antiperovskite Ti₃InC in Pm-3m, cubic, on the lattice of Ti3AlC by DFT (PBEsol) => density of states within about 0.2 eV of the Fermi level 0.641 states/eV per atom, Drude plasma energy (mean over directions) 2.927 eV, resistivity times mean free path, ρλ (mean over directions) 15.63 10⁻¹⁶ Ω m²
NaLi₂CuTiSe₄ in P-42m, tetragonal by GLLB-SC => calculated band gap 2.8 eV
CuTeS in P2₁3, cubic by r2SCAN, from the optical spectrum => plasma energy of the free electrons 3.15 eV
CsKAgSbCl₆ in F-43m, cubic by r2SCAN meta-GGA (remark: doubtful: the cell and its end members may not have kept one structure) => energy of mixing from Cs2AgSbCl6 and K2AgSbCl6 in the Fm-3m structure 0.828 meV/atom
Cu2Co7O9 in C2/m by r2SCAN+U => largest atomic moment 2.58 μB, magnetisation 0.00 T
Zr₂TcH₂ in I4/mmm, tetragonal by r2SCAN meta-GGA => energy of formation -0.5 eV/atom
L12 YPt3 in Pm-3m, +2% biaxial strain in the (001) plane by r2SCAN meta-GGA => resistivity times mean free path, ρλ (in the basal plane) 11.53 10⁻¹⁶ Ω m², resistivity times mean free path, ρλ (along c) 11.10 10⁻¹⁶ Ω m², energy relative to the unstrained cell 9.771 meV/atom, mean in-plane stress, positive in tension 4.380 GPa
Ac₂MnFeO₆ in C2/m, monoclinic by r2SCAN+U => volume 13 Å³/atom